First-principles data

At the r²SCAN+rVV10 level, Ba8RhPt3 in R-3m, rhombohedral shows a ħω_p of 2.48 eV, a Fermi velocity vF (rms) of 4.83 ×10⁵ m/s, a resistivity–mean free path product (ρλ) of 39.7 ×10⁻¹⁶ Ω m², a lowest plasma frequency ωp of 2.25 eV, a largest principal value of ωp of 2.58 eV and a resistivity–mean free path product along the best axis of 37.3 ×10⁻¹⁶ Ω m².
At the r2SCAN meta-GGA level, cadmium incorporated on the silver sublattice in Ta8Ag in I4/mmm, tetragonal (1 in 5) shows a density of states within about 0.4 eV of the Fermi energy of 0.869 states/eV per atom.
At the r²SCAN+U level, beta-Cu5O2(SeO3)2Cl2 shows a number of 2p electrons per oxygen atom in filled states of 5.0 and an occupied O 2p band center relative to the valence band maximum of -3.46 eV.
According to r2SCAN meta-GGA, SrZn(SeO4)2 in R-3, rhombohedral (at 300 K) has a phonon frequency at which cumulative κ_lat reaches 50% of the total of 53 cm⁻¹ and a phonon frequency at which cumulative κ_lat reaches 90% of the total of 201 cm⁻¹.